Computed values

compound & space group & method & electron m* at 2° relative to the c axis [m0] & b-axis electron effective mass [m0] & electron mass in a direction 2° away from the perpendicular to the b–c plane [m0] \\
\hline
Sr₂SnTe₂S₂ & P2₁/m & r²SCAN+rVV10 & 0.11 & 1.2 & 1.6 \\